Task: estimate the r2SCAN with HSE06 band edges result for interstitial N in Ba3NF3 (space group P21/m) (in equilibrium with the phases into which the crystal would decompose).
Answer: ΔE_f(q = 0) with the Fermi energy at the VBM 0.41 eV and ΔE_f(q = -1) with the Fermi energy at the VBM 2.18 eV

Q: What does r2SCAN with HSE06 band edges give for V_O in magnesium orthotellurate (Mg3TeO6) (space group R3, #146) (Wyckoff position 9b at (0.05, 0.37, 0.28), most favourable chemical potential limit for the defect) (remark: further charges may be stable)?
A: The ΔE_f(q = +2) with the Fermi energy at the VBM is -2.75 eV, the ΔE_f(q = +1) with the Fermi energy at the VBM is -0.38 eV and the ΔE_f(q = 0) with the Fermi energy at the VBM is 2.45 eV.